First-principles data

Q: What does HISS give for NiS [Fm-3m] (remark: doubtful: a missing or small moment may come from starting with too little spin, or none)?
A: The density of states N(E) averaged over approximately E_F ± 0.4 eV is 0.469 states/eV per atom and the maximum zone-centre phonon frequency ω_max of the modelled cell is 316.2 cm^-1.

Q: What does DFT (LDA) give for Pt₂CuLi [Fm3̄m]?
A: The volume is 12.6 Å³ per atom.

Q: What does r2SCAN+rVV10 give for (In₂O₃)₀.₃₄₂(ZnO)₀.₆₅₈ glass (remark: a learned potential made the glass)?
A: The mass per unit volume is 6.25 g/cm^3.

Q: What does r2SCAN+rVV10 give for a film of TiAl(101) (P4/mmm) on ScAlO₃(100) (Pnma)?
A: The shortest film–substrate distance is 1.95 Å and the interfacial dipole energy is 1.08 eV.